Simulation summary

| formula | space group | theory | remark | result |
|---|---|---|---|---|
| HfZrC<sub>2</sub> | R-3m, no. 166 | PET-OMAD-S (machine-learned potential) | - | unit-cell volume (hexagonal axes) 149.9 Å³; number of formula units Z 3 |
| Sc<sub>6</sub>MoO<sub>12</sub> | R-3, no. 148 | PET-OMat-S (machine-learned potential) | - | cell volume (hexagonal axes, 57 atoms) 661.4 Å³ |
| Cd2ZnS3 | Cmc21 | r2SCAN+rVV10 | - | cell volume V 551.0 Å³; number of formula units Z 4 |
| Ge<sub>2</sub>Si<sub>3</sub>C<sub>3</sub> | Pm, no. 6 | PET-OMat-S (machine-learned potential) | - | volume of the conventional unit cell 106.0 Å³; number of atoms in the cell 8 |
| K<sub>4</sub>CaBi<sub>2</sub> | R-3m, no. 166 | r2SCAN+rVV10 | - | unit cell volume (hexagonal axes, Z = 3) 832.6 Å³ |
| Rb<sub>2</sub>LiVS<sub>4</sub> | Fddd, no. 70 | GGA-PBEsol | - | volume of the unit cell (64 atoms) 1730 Å³; volume per atom 27.04 Å³ |
| Li5BeAsS2 | P3m1 | r²SCAN | - | cell volume V (9 atoms) 135.2 Å³; volume per atom 15.02 Å³ |
| SrPbZr<sub>3</sub>O<sub>8</sub> | Cm, no. 8 | GGA-PBEsol | - | cell volume V (Z = 2) 399.0 Å³; volume per atom 15.35 Å³ |
| dilead trioxide | P2<sub>1</sub>/c, no. 14 | HSEsol | - | unit cell volume (20 atoms) 301.6 Å³ |
| Nb<sub>5</sub>Mn | P4/mmm, no. 123 | r²SCAN | - | volume of the unit cell 100.5 Å³; number of formula units Z 1; volume per atom 16.74 Å³ |
| Ba<sub>3</sub>Lu<sub>2</sub>O<sub>5</sub>Cl<sub>2</sub> | I4/mmm, no. 139 | HSE06 | - | unit cell volume 472.1 Å³; number of formula units Z 2; volume per atom 19.67 Å³ |
| K<sub>3</sub>Ag<sub>3</sub>MgBr<sub>8</sub> | R-3m, no. 166 | r2SCAN+rVV10 | - | volume of the unit cell (hexagonal axes) 1336 Å³; number of atoms in the cell 45; volume per atom 29.68 Å³ |
| PtCuAl<sub>6</sub> | P4/mmm, no. 123 | GGA-PBEsol | - | cell volume V (Z = 1) 118.2 Å³ |
| CuAl4 | I4/mmm | GGA-PBE | - | conventional cell volume 152.9 Å³; number of formula units Z 2 |
| Rh<sub>2</sub>Si | Pnma, no. 62 | vdW-DF3-opt2 | - | unit cell volume (12 atoms) 158.6 Å³ |
| Ti<sub>2</sub>Br<sub>5</sub>Cl | Amm2, no. 38 | r2SCAN+D3(BJ) | - | cell volume 440.5 Å³; number of formula units Z 2; volume per atom 27.53 Å³ |
| Hf<sub>2</sub>ZrVN<sub>4</sub> | Pmmm, no. 47 | GGA-PBEsol | - | conventional cell volume (Z = 1) 86.92 Å³; volume per atom 10.87 Å³ |
| Ca<sub>6</sub>Se<sub>3</sub>O<sub>2</sub> | C2/m, no. 12 | r²SCAN | - | cell volume 499.6 Å³; number of atoms in the cell 22 |
| Li<sub>2</sub>MgCoN<sub>2</sub> | R3m, no. 160 | r²SCAN | not the ground state; doubtful | unit-cell volume (hexagonal axes, 18 atoms) 174.7 Å³ |
| HgGaSe<sub>2</sub> | I-42m, no. 121 | MACE-MPA-0 (machine-learned potential) | - | unit-cell volume 430.7 Å³; number of formula units Z 4 |
| Pt<sub>2</sub>GeSi | P2<sub>1</sub>, no. 4 | GGA-PBEsol | - | volume of the unit cell 123.7 Å³; number of atoms in the cell 8 |
| rock-salt CrN | Fm-3m | SCAN | not the ground state; doubtful | conventional cell volume (8 atoms) 73.42 Å³ |
| CdGa<sub>4</sub>Sb<sub>4</sub>Se | R3m, no. 160 | HSE06 | - | volume of the unit cell (hexagonal axes) 869.7 Å³; number of formula units Z 3 |
| HfVSe<sub>4</sub> | P2/m, no. 10 | HSE06+D3(BJ) | - | unit cell volume 127.5 Å³; number of atoms in the cell 6; volume per atom 21.24 Å³ |
| Tc<sub>5</sub>RuSb | P-1, no. 2 | r²SCAN | - | cell volume 1172 Å³; number of formula units Z 10; volume per atom 16.74 Å³ |
| perovskite caesium cadmium fluoride | - | GGA-PBEsol | - | volume of the conventional unit cell (5 atoms) 89.38 Å³; volume per atom 17.88 Å³ |
| Na3Li3Al2P4 | Pmm2 | r²SCAN | - | unit cell volume 214.2 Å³; number of formula units Z 1 |
| AgZn2Ga3 | Fddd | r²SCAN | - | volume of the unit cell 805.9 Å³; number of atoms in the cell 48 |
| RbAgNpBr<sub>6</sub> | P-31c, no. 163 | r2SCAN+rVV10 | - | conventional cell volume 670.9 Å³; number of formula units Z 2 |
| CeCrF6 | I4/m | r²SCAN | - | unit cell volume (16 atoms) 288.0 Å³ |
| LaScPt2 | Amm2 | BEEF-vdW | - | volume of the unit cell (8 atoms) 181.4 Å³; volume per atom 22.68 Å³ |
| Ti<sub>2</sub>CAs | R-3m, no. 166 | LDA | - | volume of the conventional unit cell (hexagonal axes) 153.3 Å³; number of formula units Z 3 |